[rev-vdW-DF2] tetragonal SnZrTe [P4/nmm]: volume of the conventional unit cell = 145.9 Å³, number of atoms in the cell = 6
[DFT-PBE] TiNbCo4Al2 [P-4m2]: unit cell volume = 103.0 Å³, number of atoms in the cell = 8
[r2SCAN+rVV10] monoclinic cesium ruthenate (Cs2RuO4) [C2/m]: volume of the unit cell (Z = 4) = 613.2 Å³
[DFT-r2SCAN] Sc2Au3Zn [P-3m1]: unit cell volume = 217.4 Å³, number of atoms in the cell = 12
[DFT-r2SCAN] trigonal Al2LaGe2 [P-3m1]: conventional cell volume (Z = 1) = 112.3 Å³, volume per atom = 22.46 Å³
[PET-MAD-S 1.6 (machine-learned potential)] D022 titanium trialuminide [I4/mmm]: unit cell volume = 125.2 Å³, number of formula units Z = 2, volume per atom = 15.64 Å³
[DFT-PBE] orthorhombic PtCs2S2 [Immm]: unit cell volume (Z = 2) = 299.5 Å³, volume per atom = 29.95 Å³
[r2SCAN+rVV10] trigonal Hf2ZrSSe5 [P3m1]: volume of the unit cell = 224.1 Å³, number of atoms in the cell = 9
[DFT-r2SCAN] hexagonal ZnCuRhY3Mg3 [P-62m]: volume of the unit cell (18 atoms) = 387.3 Å³, volume per atom = 21.52 Å³
[PET-OMat-S (machine-learned potential)] trigonal Ga3InSb2As2 [P3m1]: unit cell volume = 227.3 Å³, number of formula units Z = 1
[PET-OMat-S (machine-learned potential)] monoclinic Ti2WHfSi4 [Pm]: unit cell volume (8 atoms) = 121.9 Å³, volume per atom = 15.24 Å³
[DFT-PBE] orthorhombic GeBi2S2Te2 [Imm2]: unit cell volume (Z = 2) = 434.7 Å³
[MACE-MPA-0 (machine-learned potential)] hexagonal PtZrHfN [P-6m2]: unit cell volume (Z = 2) = 124.7 Å³
[PET-OMAD-S (machine-learned potential)] trigonal Al2GaN3 [P-3m1]: cell volume V (6 atoms) = 52.01 Å³, volume per atom = 8.668 Å³
[DFT-r2SCAN] TaNb2W2Ti [Cmmm]: unit cell volume = 204.7 Å³, number of atoms in the cell = 12
[SevenNet-l3i5 (machine-learned potential)] tetragonal Rh4Cr3Mo [I4/mmm] (remark: not the ground state): cell volume V (16 atoms) = 217.8 Å³, volume per atom = 13.61 Å³
[DFT-PBEsol] rhombohedral B2AsBi [R3m]: unit cell volume (hexagonal axes, 24 atoms) = 403.7 Å³, volume per atom = 16.82 Å³
[DFT-PBEsol] tetragonal Ga4InP5 [I-4m2]: unit-cell volume = 421.3 Å³, number of formula units Z = 2, volume per atom = 21.06 Å³
[DFT-PBEsol] chalcopyrite NaPN2 [I-42d]: unit cell volume = 173.0 Å³, number of atoms in the cell = 16
[HISS] monoclinic TaVSe4 [P2/c] (remark: doubtful): unit cell volume = 265.8 Å³, number of atoms in the cell = 12
[DFT-r2SCAN] tetragonal ordered In0.2Ga0.8As [I-4]: unit cell volume = 478.0 Å³, number of atoms in the cell = 20, volume per atom = 23.90 Å³
[HSE06+D3] monoclinic ZrBr2Cl2 [P2/c]: unit-cell volume = 294.2 Å³, number of atoms in the cell = 10, volume per atom = 29.42 Å³
[DFT-PBEsol] tetragonal BiMgBaF [P4/nmm]: unit cell volume (Z = 2) = 208.1 Å³, volume per atom = 26.01 Å³
[DFT-r2SCAN] orthorhombic Li8As2Se [Immm]: volume of the conventional unit cell = 339.5 Å³, number of atoms in the cell = 22